Computed values

| crystal | space group | method | result |
|---|---|---|---|
| BaV₃O₈ | No. 11 | PBEsol | conventional cell volume (24 atoms) 316.9 Å³ |
| SnGeS₂Se₂ | No. 12 | LDA | conventional cell volume 263.6 Å³; number of formula units Z 2 |
| NpOs₂Si₂ | No. 139 | PBEsol | conventional cell volume 162.4 Å³; number of atoms in the cell 10 |
| BeGaAlSe4 | I-4 | B3LYP+SOC | conventional cell volume (14 atoms) 329.9 Å³; volume per atom 23.57 Å³ |
| SrCd₂Sb₂ | No. 164 | AM05 | conventional cell volume 150.0 Å³; number of formula units Z 1; volume per atom 29.99 Å³ |
| SnTaMoS₆ | No. 156 | LDA | conventional cell volume (Z = 1) 167.2 Å³; volume per atom 18.58 Å³ |
| WGeC₂ | No. 160 | r2SCAN | conventional cell volume (hexagonal axes) 150.1 Å³; number of formula units Z 3 |
| Fe₂Pd₈Au | No. 12 | r2SCAN | conventional cell volume (22 atoms) 326.0 Å³; volume per atom 14.82 Å³ |
| Mn₂Ni₅Si | No. 55 | r2SCAN | conventional cell volume (Z = 2) 180.8 Å³ |
| Li3La | P4/mmm | PBEsol | conventional cell volume 103.7 Å³; number of atoms in the cell 4 |
| NaTlAu2Te2 | P-3m1 | r2SCAN | conventional cell volume 170.5 Å³; number of atoms in the cell 6 |
| Ta₇Cr₆ | No. 166 | MACE-MPA-0 (machine-learned potential) | conventional cell volume (hexagonal axes, Z = 3) 594.6 Å³ |
| Ca₃Ag₃AsP₂ | No. 174 | PBEsol | conventional cell volume (Z = 1) 176.7 Å³ |
| Pr₂YPt₂ | No. 12 | r2SCAN | conventional cell volume (20 atoms) 531.6 Å³ |
| Gd₂Ni₂Pb | No. 65 | r2SCAN | conventional cell volume (Z = 2) 211.7 Å³ |
| LaOs2Hg2C | P4/mmm | r2SCAN | conventional cell volume 109.8 Å³; number of formula units Z 1 |